Calculated properties

1. cubic indium oxide, Ce substituting for In, Wyckoff position 24d at (0.28, 0, 0.25), chemical potential limit that minimizes the defect formation energy: r2SCAN with HSE06 band edges (remark: further charges may be stable) formation energy in the +1 charge state with the Fermi level at the valence band maximum -1.99 eV, formation energy in the 0 charge state with the Fermi level at the valence band maximum 0.07 eV
2. EuVO2(SeO3)2 (P-1): DFT (r2SCAN) distance to the convex hull 0.0 meV atom⁻¹, E_coh 4.75 eV/atom, calculated density 5.01 g/cm³
3. ScPt3H (Pm-3m): DFT (r2SCAN) magnetic moment 0.00 μ_B/atom
4. CrIrSbO6 (P42nm): r2SCAN+U m(Cr) 2.38 μB, m(Ir) -0.42 μB
5. Y4Mg5Sn6 (Cmc21): DFT (r2SCAN) Y 4d projected DOS at the Fermi level (states/eV per Y atom) 0.17, Sn 5s projected DOS at the Fermi level (states/eV per Sn atom) 0.005, Sn 5p projected DOS at the Fermi level (states/eV per Sn atom) 0.11
6. ZnInAsSe (R3m), valence-band holes: r2SCAN + SOC (remark: The undoped crystal's own electrons and holes change the coefficient by 10 μV/K or more up to 10¹⁹ per cm³ at 900 K, and the second set's often at heavier doping and lower temperature too. Those values hang on the gap, and on giving electrons and holes the same relaxation time. r2SCAN usually makes a gap too narrow. HSE06 gives these bands a gap of 0.90 eV) Seebeck coefficient (1e+18 cm⁻³ doping, 300 K) 357 μV K⁻¹, Seebeck coefficient (1e+19 cm⁻³ doping, 300 K) 183 μV K⁻¹, Seebeck coefficient (1e+20 cm⁻³ doping, 300 K) 88 μV K⁻¹, Seebeck coefficient (1e+21 cm⁻³ doping, 300 K) 33 μV K⁻¹
7. tungsten dinitride (WN2) (P6_422): r2SCAN shifted to the HSE06 gap computed E_onset − Eg 0.26 eV, photon energy at which the direct absorption coefficient reaches 10 μm⁻¹ 2.24 eV, α_dir(589 nm) 4.2 per μm, limiting efficiency of a 0.5-micrometre-thick solar cell based on the direct absorption spectrum 21.4 %
8. high-pressure orthorhombic iron tetraphosphide: DFT (r2SCAN) formation energy -0.33 eV/atom